First-principles data

r2SCAN gives rhombohedral PbZnSSe (R3m, No. 160) a cell volume (hexagonal axes, 36 atoms) of 999.6 Å³ and a volume per atom of 27.77 Å³.

r2SCAN+rVV10 predicts that SnZrVTe6 (Cm) has a cell volume (Z = 2) of 535.8 Å³.

vdW-DF3-opt2 gives trigonal Sb3Te2 (P-3m1, No. 164) a cell volume of 960.3 Å³ and a number of atoms in the cell of 30.

PBE gives trigonal Al2PAs (P3m1, No. 156) a cell volume of 89.01 Å³ and a number of formula units Z of 1.

r2SCAN+SOC gives cubic Zr6CuAg (Pm-3, No. 200) a cell volume (8 atoms) of 165.7 Å³.

r2SCAN+U predicts that triclinic La4MgMo2O12 (P-1, No. 2) has a cell volume of 259.2 Å³, a number of atoms in the cell of 19 and a volume per atom of 13.64 Å³.

r2SCAN+rVV10 gives monoclinic BiPtO4 (P2/c, No. 13) a cell volume (Z = 2) of 151.4 Å³ and a volume per atom of 12.62 Å³.

PET-OMat-S (machine-learned potential) gives CoSnCl5F (P1) a cell volume of 180.6 Å³, a number of formula units Z of 1 and a volume per atom of 22.58 Å³.

PBE predicts that MgGeSn2N4 (C2) has a cell volume (32 atoms) of 485.0 Å³.

PET-OMat-S (machine-learned potential) gives tetragonal Hf3VC4 (I4/mmm, No. 139) a cell volume of 187.6 Å³ and a number of formula units Z of 2.

PET-OMat-S (machine-learned potential) predicts that Pd3Au3Sn2 (R3m) has a cell volume (hexagonal axes) of 433.5 Å³, a number of atoms in the cell of 24 and a volume per atom of 18.06 Å³.

HSE06 gives cubic BaAg5 (F-43m, No. 216) a cell volume of 542.6 Å³, a number of atoms in the cell of 24 and a volume per atom of 22.61 Å³.